DFT results

Calculations on tetragonal As1 Ba2 Ge3 Pd4 [P-4m2] with r2SCAN meta-GGA yield an energy above the convex hull of 65 meV atom⁻¹, an E<sub>coh</sub> of 4.21 eV atom⁻¹, a density of states at the Fermi energy of 0.48 per eV per atom, a γ<sub>band</sub> of 11.3 mJ/(mol K²) and a crystal density of 7.78 g/cm3.
Calculations on tetragonal Zr<sub>5</sub>NbRh<sub>4</sub> intermetallic [P4/mmm] with r2SCAN meta-GGA yield an energy above the convex hull of 56 meV atom⁻¹, an E<sub>coh</sub> of 6.31 eV atom⁻¹, a density of states at the Fermi energy of 0.78 per eV per atom, a γ<sub>band</sub> of 18.4 mJ/(mol K²) and a crystal density of 8.79 g/cm3.
With r2SCAN meta-GGA, we obtain for orthorhombic BaCa<sub>2</sub>Au<sub>2</sub> intermetallic [Cmc2<sub>1</sub>] an energy above the convex hull of 49 meV atom⁻¹, an E<sub>coh</sub> of 3.28 eV atom⁻¹, a density of states at the Fermi energy of 0.64 per eV per atom, a γ<sub>band</sub> of 7.55 mJ/(mol K²), a crystal density of 6.41 g/cm3 and a formation energy with SOC of -0.682 eV atom⁻¹.
Calculations on monoclinic Sr<sub>2</sub>Mg<sub>2</sub>Ag intermetallic [C2/c] with r2SCAN meta-GGA yield an energy above the convex hull of 65 meV atom⁻¹, an E<sub>coh</sub> of 2.09 eV atom⁻¹, a density of states at the Fermi energy of 0.69 per eV per atom, a γ<sub>band</sub> of 8.20 mJ/(mol K²) and a crystal density of 3.45 g/cm3.